Calculations on rhombohedral Sc$_{6}$TaO$_{12}$ (R$\bar{3}$) with r2SCAN (remark: doubtful: it includes the strain energy of another functional's geometry) yield an enthalpy of formation of -3.6 eV per atom.
In experiments on RbH2PO4 (I-42d), the formation enthalpy is -1569.7 kJ/mol, or -2.0336 eV/atom (298 K). Calculations on tetragonal RbH$_{2}$PO$_{4}$ with HSE06+D3 yield an enthalpy of formation of -2.0 eV per atom.
With r2SCAN, we obtain for trigonal CePtSbH (P3m1) an enthalpy of formation of -1.0 eV per atom.
With r2SCAN, we obtain for orthorhombic FeCo$_{6}$Rh (Amm2) an enthalpy of formation of 0.0 eV per atom.
With HSE06, we obtain for AlZr4InC2 (P-6m2) an enthalpy of formation of -0.8 eV per atom.
Calculations on rhombohedral Nb$_{6}$Pd$_{7}$ (R$\bar{3}$m) with PET-OMat-S (machine-learned potential) yield an enthalpy of formation of -0.2 eV per atom.
Calculations on orthorhombic Ga$_{2}$Al$_{2}$N$_{3}$P (Cmm2) with LAK (remark: doubtful: it includes the strain energy of another functional's geometry) yield an enthalpy of formation of -0.8 eV per atom.
Calculations on Sr2Ni5Cu5 (Pmmm) with r2SCAN yield an enthalpy of formation of 0.0 eV per atom.
With PBEsol, we obtain for orthorhombic ordered Ta$_{0.5}$Nb$_{0.5}$C (Pmmn) an enthalpy of formation of -0.7 eV per atom.
With r2SCAN, we obtain for orthorhombic Na$_{2}$PtS$_{2}$ (Immm) an enthalpy of formation of -1.0 eV per atom.
Calculations on monoclinic Na$_{3}$MgIr$_{2}$O$_{6}$ (C2/m) with r2SCAN yield an enthalpy of formation of -1.6 eV per atom.
Calculations on hexagonal Ni$_{2}$Sn (P6$_{3}$/mmc) with r2SCAN yield an enthalpy of formation of -0.1 eV per atom.
Calculations on KBa2NpO5 (Immm) with r²SCAN+U yield an enthalpy of formation of -2.9 eV per atom.
In experiments on Ti3O5 (α), the formation enthalpy is -2456 kJ/mol (298 K). With r2SCAN, we obtain for Ti3O5 (Cmcm) an enthalpy of formation of -3.2 eV per atom.
With r²SCAN+rVV10, we obtain for Ca3PCl3 (Pm-3m) an enthalpy of formation of -2.4 eV per atom.
Calculations on monoclinic BaCaNi (C2/m) with r²SCAN+rVV10 yield an enthalpy of formation of 0.0 eV per atom.
Calculations on orthorhombic Nd$_{3}$Pd$_{6}$Sb$_{5}$ (Pmmn) with r2SCAN yield an enthalpy of formation of -1.0 eV per atom.
Calculations on WMoGe2Si2 (Cm) with PBEsol yield an enthalpy of formation of -0.3 eV per atom.
Calculations on rhombohedral Ba$_{2}$PtNi$_{3}$ (R$\bar{3}$m) with r2SCAN yield an enthalpy of formation of -0.1 eV per atom.
With r2SCAN, we obtain for orthorhombic Sc$_{6}$InAl$_{5}$ (Immm) an enthalpy of formation of -0.5 eV per atom.
Calculations on GaAl3As2BiSb (Cm) with PBEsol yield an enthalpy of formation of -0.2 eV per atom.
Calculations on orthorhombic Li$_{2}$(N$_{2}$H$_{4}$)(BH$_{4}$)$_{2}$ (P2$_{1}$2$_{1}$2$_{1}$) with r²SCAN+rVV10 yield an enthalpy of formation of -0.3 eV per atom.
With r2SCAN, we obtain for monoclinic BaCuTe$_{2}$ (P2$_{1}$/c) an enthalpy of formation of -1.0 eV per atom.
Calculations on RbAgF6 (R-3m) with PET-MAD-S 1.6 (machine-learned potential) yield an enthalpy of formation of -1.5 eV per atom.